DFT results

## niobium arsenide (I4₁md, No. 109)
DFT-PBEsol results
conventional cell volume: 137.5 Å³
number of formula units Z: 4

## CaTlO6Br (P312)
DFT-r2SCAN results
unit cell volume (Z = 1): 121.0 Å³